First-principles data

Compound	Space group	Functional	Result
BaIrSn<sub>5</sub> intermetallic	P4/mmm	r²SCAN	energy of formation -0.30 eV per atom
HfAgZn<sub>2</sub> intermetallic	F-43m	HSE12	lowest optical phonon at the zone centre (negative if imaginary) 129.1 cm⁻¹